Calculated properties

Compound	Symmetry	Functional	Result
Be3Cd2Zn2Te7	R3m	r2SCAN	unit cell volume (hexagonal axes) 1167 Å³; number of formula units Z 3
Cu3SnO4	C2/m	r2SCAN+U+rVV10	unit cell volume (16 atoms) 198.2 Å³